Computed values

DFT (r2SCAN) gives CuHg2InS4 (Pmn2_1, No. 31) a bulk modulus of 64 GPa.